First-principles data

r2SCAN+DMFT at 600 K with a fixed double counting, paramagnetic predicts that BaVO3 (P63/mmc) (double counting: fixed, bands: r2scan, kelvin: 600) has a theoretical paramagnetic-phase band gap from dynamical mean-field theory of 0.0 eV, a largest persistent on-site moment along one axis in the paramagnetic DMFT solution of 0.54 μ_B and a maximum DMFT instantaneous local moment √⟨m_z²⟩ of 1.61 μ_B.
HSE06 predicts that Co4NiPt4Cu (Cm) (under an applied pressure of 3 GPa) has a magnetic moment of 1.0 μB per atom.
r2SCAN gives La2CuPuS5 (Cmc21) an E_form of -2.0 eV/atom.
PBEsol gives In3AsSb2 (P-3m1) a density of states within about 0.2 eV of the Fermi energy of 0.517 states/eV per atom, a G_VRH of 21.20 GPa, an E_VRH of 56.93 GPa, an elastic constant C11 of 87.37 GPa, an elastic constant C12 of 42.47 GPa and an elastic constant C13 of 50.27 GPa.
HSE06+D3(BJ) gives an arsenic atom occupying a selenium lattice site (As_{Se}) (next to 1 Mo and 2 Nb) in NbMo3S6Se2 (Pm) (1 out of 4) a substitutional energy of 1.7 eV.
PBEsol predicts that S substituting for O (site 3 of 8) in Mg7ZnO8 (Cm) (1 in 32) has a substitutional energy of 3.0 eV.
PBEsol predicts that CaVNiAs2 (I-4m2) has a density ρ of 5.667 g/cm3, an average nearest-neighbor distance ⟨dNN⟩ of 2.536 Å, a cell parameter a of 3.906 Å, a cell length c of 11.51 Å and an average Ca-site bond length (20 nearest neighbors) of 3.431 Å.
r2SCAN predicts that ScPtGe (P-62m) has a real part ε1 of the complex permittivity for 633 nm light of 9.4 and an imaginary dielectric function ε2(633 nm) of 16.
r2SCAN with HSE06 band edges predicts that LaZn4 on β-Ga2O3(100) (remark: this method failed its lab check) has a barrier height ΦBn of 0.24 eV and a barrier height ΦBp of 3.95 eV.
r2SCAN+U predicts that the (110) face of NbVF6 (P-1) (top layer F, then F and F) has a Δz of surface F (positive away from the slab center) of -0.04 Å.
r2SCAN gives MoNi2Si2 (R-3m) an E_form of -0.3 eV/atom.
HSE06 gives BaSiP2O8 (C2/m) a cell parameter a of 7.967 Å, a b lattice parameter of 4.954 Å, a cell length c of 7.665 Å, a density ρ of 3.912 g/cm3, an average nearest-neighbor distance ⟨dNN⟩ of 1.643 Å and a conventional unit cell angle β of 94.14 degrees.
r2SCAN gives Co3Al (P4/mmm) an E_form of -0.3 eV/atom.
r2SCAN+rVV10 shifted to the HSE06 gap predicts that TiSnO3 (I4/m) has a theoretical E_onset − Eg of 0.80 eV, a direct optical absorption onset E_onset at 10 μm⁻¹ of 3.49 eV, a direct-transition absorption coefficient α(589 nm) of 0.00 per μm and a photovoltaic efficiency limit of a 0.5 μm film from direct optical transitions of 12.1 %.
r2SCAN predicts that ScZrPt4Si2 (Amm2) has a silicon 3p occupation number per atom of 3.0 and a centroid of the occupied Si 3p PDOS (EF = 0) of -4.86 eV.
PBEsol+DMFT at 600 K with a fixed double counting, paramagnetic predicts that Nb2V3Sb4 (C2/m) (double counting: fixed, bands: pbesol, kelvin: 600) has a theoretical paramagnetic-phase band gap from dynamical mean-field theory of 0.0 eV, a DMFT mass enhancement of 1.39, a γ_DMFT per f.u. of 17.6 mJ/(mol K²), a largest persistent on-site moment along one axis in the paramagnetic DMFT solution of 0.47 μ_B and a maximum DMFT instantaneous local moment √⟨m_z²⟩ of 2.04 μ_B.